Simulation summary

formula	space group	system	method	result
Ti4GeSi3	P21/m	at T = 600 K	r2SCAN meta-GGA	cubic anharmonic force as a percentage of the harmonic force at classical thermal displacements 19; four-phonon scattering as a percentage of all scattering of heat-carrying phonons 4; percentage of lattice thermal conductivity from wave-like tunnelling 4
La2SiO5	C2/c	F substitutional on O (F_O), 4e site (0, 0.25, 0.25)	HSE06 hybrid DFT	(+/0) charge transition level above the VBM 5.13 eV; (+/0) charge transition level below the CBM 0.44 eV